Simulation summary

Compound & Space group & Theory & Result \\
\hline
BaAl2B2O7 & R32 & DFT (r2SCAN) & unit-cell volume (hexagonal axes) 535.5 Å³; number of formula units Z 3 \\
cubic Ag3AsO4 & P-43n, cubic & DFT-PBEsol & unit-cell volume (Z = 2) 226.1 Å³ \\